First-principles data

Formula, Space group, Theory, Total magnetic moment [μB per formula unit]
cubic Sn16In16NiO55, "P-43m, #215", DFT (r2SCAN), 0.00
CrMn2GeC, Cmcm, DFT (r2SCAN), 0.00